DFT results

| Crystal | Symmetry | System | Theory | Remark | Result |
|---|---|---|---|---|---|
| Ga4Pr2Tb3 | P2_1/c | - | r2SCAN+rVV10 | - | shear modulus 34 GPa; Young's modulus 86 GPa |
| Cl2IV | Amm2 | Hf_{V} defect, on 1 of 8 sublattice sites | r2SCAN+rVV10 | doubtful: the average over energy may be far from the value at the Fermi level itself, and can even change the other way | density of states within about 0.4 eV of the Fermi level 0.332 states/eV per atom |
| CuGaS8Zn6 | P-42m | temperature: 300 | Boltzmann equation in PET-MAD, on a structure that the potential relaxed and DFT didn't | - | mean lattice thermal conductivity at 300 K by the Boltzmann equation in a learned potential 15.98 W/(m K); lattice thermal conductivity in its best direction at 300 K by the Boltzmann equation in a learned potential 16.19 W/(m K); lattice thermal conductivity in its worst direction at 300 K by the Boltzmann equation in a learned potential 15.87 W/(m K); ratio of the best direction's lattice thermal conductivity to the worst's at 300 K by the Boltzmann equation in a learned potential 1.02; mean lattice thermal conductivity with one isotope of each element at 300 K by the Boltzmann equation in a learned potential 16.37 W/(m K); mean width of the phonons, as a share of their frequency, at 300 K by the Boltzmann equation in a learned potential 2.09 % |
| MgScTi | P3m1 | lattice parameters set to MgScZr values | HSE12 | - | computed band gap 0.00 eV |
| Li4TaNb3O12 | R3 | Nb vacancy, site 3a at 0 0 0.86 | r2SCAN with HSE06 band edges | further charges may be stable | unpaired electrons (charge +3) 2; unpaired electrons (charge +2) 1; unpaired electrons (charge 0) 1; unpaired electrons (charge -5) 0.00 |
| Ag3Mg | C2/m | neutral Mg_{Ag} defect (site 3 of 3), 32-atom host supercell | GGA-PBEsol | - | density of states within about 0.4 eV of the Fermi level 0.268 states/eV per atom |
| B4BiO12Sc3 | R3 | - | r²SCAN | - | volume 11.0 Å³/atom |
| Sr3Pd4Ga2 | C2/m | - | r²SCAN | - | colour CIELAB (L*) 79; colour CIELAB (a*) 2; colour CIELAB (b*) 9; colour CIELAB (C*) 10 |
| lanthanum fluoride selenide | P-6m2 | - | r²SCAN | - | mean phonon frequency (La) 121 cm-1; mean phonon frequency (Se) 129 cm-1; mean phonon frequency (F) 268 cm-1 |
| Ca3Ge4Pd2 | C2/m | - | r²SCAN | - | colour CIELAB (L*) 73; colour CIELAB (a*) 5; colour CIELAB (b*) -2; colour CIELAB (C*) 5 |
| In2NiO6Ti | R3 | - | HSE | - | computed band gap 3.86 eV |
| Ni11Y3 | Fm-3m | - | r²SCAN | - | largest atomic moment 0.42 μB; magnetisation 0.16 T; size of the spin polarisation at Fermi level 33 %; lead of parallel spins over the best other order 19 meV per magnetic atom |